First-principles data

[r²SCAN] MoCoB in Pnma: plasmonic quality factor −ε1/ε2 at 250 nm = 0.15, spectral reflectance at 250 nm = 51 %, daylight transmittance at a film thickness of 10 nm = 14 %, 250 nm reflectivity contrast between light polarizations = 5 points, second-highest principal plasma energy divided by the highest = 0.81